Simulation summary

Crystal; Space group; Functional; Result
MgCdPt4Ga2; Cmmm; OFR2; volume of the unit cell (16 atoms) 244.1 Å³
FeRh2Se4; C2/m; r2SCAN; "cell volume V 267.4 Å³; number of formula units Z 2"
ZrTi2MoN4; R3m; PBE; "cell volume (hexagonal axes) 248.5 Å³; number of atoms in the cell 24; volume per atom 10.35 Å³"
Sr4Ti3O10; I4/mmm; PBE; "volume of the conventional unit cell (34 atoms) 438.7 Å³; volume per atom 12.90 Å³"
Au7Li; I4/mmm; r2SCAN; "conventional cell volume 271.4 Å³; number of atoms in the cell 16"
Zr4RuPd; P4/mmm; r2SCAN; unit cell volume (6 atoms) 117.1 Å³
Hf2TiW3; P63/mmc; r2SCAN; unit-cell volume (Z = 2) 217.4 Å³
Rb2Sc2USe6; C2/m; r2SCAN+rVV10; unit-cell volume (Z = 2) 670.1 Å³
Sr2CuPtO6; I4/m; r2SCAN+U; volume of the unit cell (Z = 2) 246.8 Å³
Ta2Nb4N3; C2/m; PET-MAD-S 1.6 (machine-learned potential); "volume of the unit cell 242.0 Å³; number of formula units Z 2"
K2MnO4; Cmcm; r2SCAN+U; "unit cell volume (Z = 4) 493.9 Å³; volume per atom 17.64 Å³"
HgGaTe2; I4/mcm; optB86b-vdW; "unit cell volume 450.0 Å³; number of atoms in the cell 16"
CaTi2O5; Cmcm; r2SCAN; volume of the conventional unit cell (Z = 4) 402.9 Å³
Pb2SnSSe2; P-3m1; AM05; "cell volume 165.4 Å³; number of atoms in the cell 6; volume per atom 27.57 Å³"
SbGaNAs; R3m; PBEsol; unit-cell volume (hexagonal axes, Z = 3) 235.3 Å³
monoclinic CePO4; -; HSEsol; unit cell volume (Z = 4) 294.2 Å³